* tetragonal Rb (rubidium) (I4/mmm): SevenNet-0 (machine-learned potential) (remark: doubtful: the result may have an error that comes from the set-up or the analysis) E − E_bcc 0.00 meV/atom
* hexagonal close-packed potassium metal: DFT-r2SCAN (remark: doubtful: it includes the strain energy of another functional's geometry) E − E_bcc 2.86 meV/atom